Simulation summary

crystal, symmetry, case, method, remark, result
TaFe4Hg, F-43m, -, LDA, -, net magnetic moment μ 0.91 μB per atom
Hf2Pt3, I4/mmm, "(001) slab, outermost layer Pt, subsurface Hf", r²SCAN, -, work function 5.12 eV
ReIrB, P6_3mc, -, r²SCAN, -, bulk modulus B 361 GPa
Cr(110) on Ca-ended CaTiO3(010) (orthorhombic perovskite structure), -, -, r2SCAN+rVV10 with HSE06 band edges, -, n-type barrier height 0.0936 eV
ZrSi on CdS(000-1), -, -, r²SCAN, -, interfacial energy -0.47 J m-2
potassium hexafluororuthenate(V) (KRuF6), R-3m, -, r2SCAN + spin-orbit coupling, -, magnetic anisotropy energy density -0.51 MJ/m³; E_MAE -0.38 meV per magnetic atom
La2ZnCoO6, R-3, -, r2SCAN+U, -, hole effective mass in the ab plane 1.8 m_0; hole eff. mass (c direction) 1.2 m_0
LaRh3Sb, Imma, -, r²SCAN, -, Sb NQCC (absolute value) 221 MHz; highest NQR transition frequency for Sb 66.3 MHz
HoAsSe, Pnma, -, r²SCAN, -, Ho 5d PDOS at EF (states/eV/Ho atom) 0.002; As 4s PDOS at EF (states/eV/As atom) 0.003; As 4p PDOS at EF (states/eV/As atom) 0.014; Se 4p PDOS at EF (states/eV/Se atom) 0.002
LaTiNO2, I2_12_12_1, +2% biaxial strain in the (001) plane, PBEsol, -, total energy per atom referenced to zero strain 11.32 meV per atom; mean in-plane stress (negative in compression) 7.519 GPa
fergusonite holmium niobate, -, "(110) slab, outermost layer HoO, subsurface O, from the bulk band edges", HSE06, 4f levels left out, surface IP 6.43 eV
Y4GaTe2S, P2/m, -, r2SCAN+rVV10, -, S NQCC (absolute value) 1.90 MHz; highest NQR transition frequency for S 0.978 MHz
rhombohedral LN, R3c, vacant O site, HSE06, further charges may be stable, double donor level (2+/+) above Ev 4.13 eV; double donor level (2+/+) below Ec 0.99 eV; donor level (+/0) above Ev 4.49 eV; donor level (+/0) below Ec 0.63 eV
LaZnBi2, I4/mmm, -, r2SCAN+rVV10, -, spectral reflectance R(λ) at 450 nm 58 %; spectral reflectance R(λ) at 550 nm 58 %; spectral reflectance R(λ) at 633 nm 54 %; spectral reflectance R(λ) at 650 nm 54 %
Zr6MnIn2, P-62m, -, PBEsol, without LO-TO splitting, ω_max(Γ) 233 cm-1
D8m pentavanadium trisilicide, -, dilute B substituting for Si, r²SCAN, -, ΔH_soln (at solute saturation) 0.74 eV; volume difference relative to the pure host -7.2 Å³ per solute atom
Ba3Sn2O7, I4/mmm, "O vacancy, site 2b at 0 0 0.5, in the growth that favours it most", r2SCAN with HSE06 band edges, further charges may be stable, formation energy at the VBM for charge state +2 -3.96 eV; formation energy at the VBM for charge state +1 -1.36 eV; formation energy at the VBM for charge state 0 1.34 eV
HgSbAs, R3m, -, PBEsol, -, volume 26.1 Å^3/atom
Sb2Te2Se, R3m, holes in the valence band, HSE06 + spin-orbit coupling, -, Seebeck coefficient at 600 K and a carrier concentration of 1e+18 cm⁻³ 225 μV/K; Seebeck coefficient at 600 K and a carrier concentration of 1e+19 cm⁻³ 351 μV/K; Seebeck coefficient at 600 K and a carrier concentration of 1e+20 cm⁻³ 198 μV/K; Seebeck coefficient at 600 K and a carrier concentration of 1e+21 cm⁻³ 65 μV/K
La5Sc2Mg, I4mm, -, r²SCAN, -, plasma frequency ωp 2.50 eV; root-mean-square Fermi velocity 2.85 ×10⁵ m/s; resistivity–mean free path product (ρλ) 24.3 ×10⁻¹⁶ Ω m²; minimum plasma energy ħω_p 2.46 eV; largest principal plasma frequency 2.51 eV; ρλ product along the best axis 23.9 ×10⁻¹⁶ Ω m²
Ta2Ni3Rh3, Pmmm, -, r²SCAN, -, density of states at the Fermi energy 0.51 per eV per atom
SrZnBi2, Pnma, -, r2SCAN+rVV10, -, spectral reflectance R(λ) at 450 nm 54 %; spectral reflectance R(λ) at 550 nm 45 %; spectral reflectance R(λ) at 633 nm 39 %; spectral reflectance R(λ) at 650 nm 40 %
CaPt12B6, R-3m, -, r²SCAN, -, real part of the dielectric constant at a wavelength of 633 nm 1.4; imaginary part of the dielectric function at 633 nm 19
Mo3Te4Se2, P3m1, -, r2SCAN+rVV10 shifted to the HSE06 gap, -, calculated onset energy in excess of the band gap Eg 0.78 eV; direct absorption onset at α = 10 μm⁻¹ 1.65 eV; direct contribution to the absorption coefficient at 589 nm 30 per μm; ideal solar conversion efficiency of a 0.5 micron thick PV cell without phonon-assisted absorption 10.3 %
Sr4AgIn3, P4/mmm, -, r²SCAN, -, real part of the dielectric constant at a wavelength of 633 nm -7.5; imaginary part of the dielectric function at 633 nm 8.9
VTa2, P-3m1, on the lattice of VMo2, AM05, -, N(E) within ~0.2 eV of EF 1.356 states/eV per atom; mean Fermi velocity ⟨vF⟩ 3.466 10⁵ m/s
ZrGa2, P6/mmm, +3% shear strain between [0001] and [11-20], MACE-MPA-0 (machine-learned potential), -, min. optical phonon freq. at Γ (imag. as negative) -25.29 cm-1
paracelsian-type SrGa2Si2O8, -, -, r2SCAN with HSE06 band edges, only lower bounds, p-type doping limit above the VBM 2.27 eV
β-gallia, C2/m, interstitial K atom, DD-RSH-CAM, -, donor level (+/0) above Ev 5.70 eV; donor level (+/0) below Ec 0.03 eV
Au5In, C2/m, -, r²SCAN, -, volume 18.1 Å^3/atom
CuPd, P-6m2, -, r²SCAN, -, elastic constant C13 121.9 GPa; elastic constant C33 285.6 GPa; elastic constant C44 43.91 GPa; Hill-averaged Poisson ratio 0.355; vL (polycrystal) 4.848 km s⁻¹; polycrystalline transverse sound velocity 2.301 km s⁻¹
MgZr3, Pm-3n, (211) slab, r²SCAN, -, work function 3.62 eV